Calculated properties

## orthorhombic AlGaCa₃Ge₂ (Imm2)
r2SCAN meta-GGA results
unscreened Drude plasma energy: 2.66 eV
lowest unscreened intraband plasma energy over electric-field directions: 1.07 eV
lowest bulk plasmon energy: 0.73 eV
threshold photon energy ħω_ib for interband absorption: 0.75 eV
transparency window width above the plasmon energy: 0.01 eV
solar absorptance at zero transmittance: 58 %